Hg2IrF8 [C2/m]
functional: r2SCAN meta-GGA
effective density of valence states at 300 K: 6e+20 per cm³
distance to the next valence band of its spin: 0.26 eV
distance to the valence top of the other spin: 0.29 eV

Cu3Sn [P6_3/mmc, No. 194], +2.25% shear strain between [1-100] and [11-20]
functional: DFT (PBEsol)
lowest optical phonon at the zone centre (negative if imaginary): 84.85 cm⁻¹

Al19CrO30 [P1, No. 1]
functional: HSE06, on the structure from r2SCAN+U
electronic permittivity: 3.14

Sr2PdGaN [P21/m]
functional: r2SCAN meta-GGA
calculated band gap: 0.0 eV

Cs3AgCu2Cl8 [C2/m, No. 12]
functional: r2SCAN+rVV10
energy above hull: 39 meV/atom
cohesive energy: 3.18 eV/atom
density: 3.74 g/cm³

matlockite-type BaClF [P4/nmm], (100) surface, ending in half a plane of BaClF over BaClF, from the bulk band edges
functional: HSE06 hybrid DFT
surface ionization energy: 7.2 eV

Nb4AlSb2 [I4/mcm, No. 140], Mössbauer hyperfine parameters of 121Sb
functional: r2SCAN meta-GGA
isomer shift against InSb (Sb): 1.59 mm/s
quadrupole coupling (Sb): -3.02 mm/s
field gradient Vzz (Sb): 6.88 ×10²¹ V/m²
field gradient's asymmetry (Sb): 0.46

Li3BiTe4 [I4/mmm, No. 139]
functional: HSE06 hybrid DFT
remark: doubtful: it includes the strain energy of another functional's geometry
formation energy: -0.5 eV/atom

RbCoF3 [Pm-3m, No. 221]
functional: PBE0
calculated band gap: 5.9 eV

InS [R-3m, No. 166], at 300 K
functional: r2SCAN+rVV10
lattice thermal conductivity (a): 14 W/(m K)
lattice thermal conductivity (b): 14 W/(m K)
lattice thermal conductivity (c): 2.1 W/(m K)

YTe2 [P4/nmm, No. 129]
functional: r2SCAN+rVV10
states at the Fermi level: 0.16 per eV per atom

Mg3Sn2O7 [Cmc21]
functional: r2SCAN meta-GGA
mean electron effective mass: 0.33 m_e

Be9C3N2 [Immm, No. 71]
functional: r2SCAN meta-GGA
net magnetic moment: 0.0 μB/atom

Mn3Zn [P4/mmm, No. 123]
functional: r2SCAN meta-GGA
mean Bader charge (Mn): 0.16 e
mean Bader charge (Zn): -0.47 e

Ca2LaTaO6 [Pc, No. 7]
functional: r2SCAN meta-GGA
net magnetic moment: 0.0 μB/atom

Ru2Ir [Cmcm]
functional: r2SCAN meta-GGA
mean interband ε2 from 800 to 2500 nm: 45

SrNiReO6 [C2, No. 5]
functional: r2SCAN+U shifted to the HSE06 gap
onset of direct absorption at 1 per μm: 2.80 eV
calculated onset above band gap: 0.18 eV
onset of direct absorption at 10 per μm: 3.38 eV
direct absorption at 589 nm: 0.00 per μm
efficiency of an ideal solar cell 0.5 μm thick by direct absorption: 5.1 %

Al5O6(BO3) [Cmc21]
functional: r2SCAN meta-GGA
largest Pockels coefficient: 0.46 pm/V
largest n3r: 1.88 pm/V
largest n3r over the permittivity along the field: 0.28 pm/V

Fe2CoGaN [P4/mmm]
functional: r2SCAN meta-GGA
mean Bader basin volume (Fe): 10.4 Å³
mean Bader basin volume (Co): 10.8 Å³
mean Bader basin volume (Ga): 14.1 Å³
mean Bader basin volume (N): 8.0 Å³

Zr5Ga3S [P6_3/mcm, No. 193]
functional: r2SCAN meta-GGA
volume: 19 Å³/atom

V6Mn5Ru [Immm, No. 71]
functional: r2SCAN meta-GGA
resistivity times mean free path along worst axis: 15.8 ×10⁻¹⁶ Ω m²
spin polarisation of current: 58 %

Ga3B2P3Sb2 [R3m], +1% biaxial strain in the (0001) plane
functional: SCAN+rVV10
density of states within about 0.2 eV of the Fermi level: 0.100 states/eV per atom

BaZnAm2O5 [I4/mcm]
functional: r2SCAN meta-GGA
other spins edge below the valence band top: 1.97 eV
other spins edge above the conduction band bottom: 2.40 eV

Sb2SiO5 [Cmc2_1, No. 36]
functional: DFT-LDA
calculated band gap: 2.6 eV

BaLaSn2 [Cmcm, No. 63], Mössbauer hyperfine parameters of 119Sn
functional: r2SCAN meta-GGA
isomer shift against CaSnO3 or SnO2 (Sn): 2.01 mm/s
quadrupole splitting (Sn): 1.40 mm/s
field gradient's asymmetry (Sn): 0.68

FrCo2F6 [Imma, No. 74]
functional: r2SCAN+U
energy above hull: 0.0 meV/atom
density: 5.36 g/cm³
formation energy with spin-orbit coupling: -2.476 eV/atom

SrMg2PtGe [I4mm, No. 107], neutral Sr vacancy, 25-atom cell, from the pure elements
functional: r2SCAN meta-GGA
formation energy: 3.5 eV

BaCaGeS4 [P2_1/m, No. 11]
functional: HSE06 with spin-orbit coupling where it matters, over all directions
mean electron effective mass: 0.80 m_e

luzonite-type Ga3AlAs4, H interstitial
functional: r2SCAN with HSE06 band edges
zero phonon line (electron capture at charge 0): 1.26 eV
relaxation energy (electron capture at charge 0): 0.43 eV
mean phonon energy (electron capture at charge 0): 26 meV
lower bound on the Huang Rhys factor (electron capture at charge 0): 16.5
classical barrier to nonradiative capture (electron capture at charge 0): 0.39 eV
emission peak if radiative (electron capture at charge 0): 0.82 eV

WRe2Si5 [P4/mmm, No. 123]
functional: r2SCAN meta-GGA
volume: 13 Å³/atom

LiSH [Pmc2_1, No. 26]
functional: r2SCAN meta-GGA
mean Bader charge (Li): 0.89 e
mean Bader charge (H): -0.04 e
mean Bader charge (S): -0.85 e

La2IrTe [R-3m]
functional: HSE06 hybrid DFT
density of states within about 0.2 eV of the Fermi level: 0.566 states/eV per atom
mean Fermi velocity: 4.898 10⁵ m/s